DFT results

| Formula | Space group | Method | Volume of the conventional unit cell [Å³] | Number of atoms in the cell |
|---|---|---|---|---|
| Li2AuAs | Cmcm | PET-MAD-S 1.6 (machine-learned potential) | 280.7 | 16 |